Computed values

zinc-blende MgSe in F-43m / r²SCAN / Frohlich coupling (hole) 1.9 / Frohlich coupling (electron) 0.71
Cs₃NiF₇ in P4/mbm / r²SCAN (remark: The zero-point shift is larger than 1.5 eV, far beyond any that we have tested, so it's doubtful; By 300 K the gap moves by over half of itself, which is too much for a theory of second order) / Frohlich coupling (hole) 16
TlDyP₂Se₆ in P2₁ / r²SCAN / Frohlich coupling (hole) 1.7 / Frohlich coupling (electron) 2.0